Calculated properties

Li5AgBr6 (space group P3m1, trigonal)
functional: r2SCAN+rVV10
lithium-7 quadrupolar coupling: 0.014 MHz